Simulation summary

Within r²SCAN+rVV10, SnGe3Se8O24 in P-1, no. 2 is found to have a magnetic moment per formula unit of 0.00 μB.
Within r²SCAN, U2MnN3 in Immm, no. 71 is found to have a net moment per formula unit of 1.6 μB.
Within GGA-PBEsol, Sr2Cr3O3S2 in Pbam (remark: another spin order may be lower) is found to have a net moment of 11.87 μB/formula unit.
NaBiS2 (sodium bismuth disulfide) in P4/nmm, no. 129 was studied in r²SCAN+rVV10, where its M_tot equals 0.00 μB per formula unit.
Within vdW-DF2, A15 IrNb3 is found to have a magnetic moment of 0.00 μB/formula unit.
Co3Sn2S2 in R-3m was studied in vdW-DF-cx, where its total magnetic moment equals 1.00 μB/formula unit.
Within r²SCAN, NbAlPbSrO6 in P42/mmc, no. 131 is found to have a total spin moment of 0.00 μB/formula unit.
SmH2 (samarium dihydride) in Fm-3m, no. 225 was studied in PBEsol+SOC (remark: other calculations of this phase find no net moment), where its net magnetic moment equals 5.85 μB/formula unit.
Co8Ge in I4/mmm, no. 139 was studied in r²SCAN, where its total magnetic moment equals 14.23 μB/formula unit.
Within GGA-PBE, Ge6CoNiAs6 in P21 is found to have a M_tot of 0.00 μB per formula unit.
PtCo in Pm-3m, no. 221 was studied in WC (remark: another spin order may be lower), where its net magnetic moment equals 2.30 μB/formula unit.
KTi4O4N2 in P21/m was studied in r²SCAN, where its total spin moment equals 0.00 μB per formula unit.
Within r²SCAN+U, VNiAc2O6 in C2/m, no. 12 is found to have a magnetic moment of 3.0 μB/formula unit.
HgBeSi2As4 in I-4, no. 82 was studied in r²SCAN, where its net magnetic moment equals 0.00 μB/formula unit.
Within r²SCAN, MoTaO4 in P-1, no. 2 is found to have a net magnetic moment of 0.00 μB/formula unit.
Within r²SCAN, Zr9N11 in P2/m, no. 10 is found to have a magnetic moment per formula unit of 0.00 μB.